First-principles data

crystal	symmetry	functional	remark	magnetic moment [μB per formula unit]
HfTiV2Se8	C2/m	HSE06+D3(BJ)	another spin order may be lower	2.53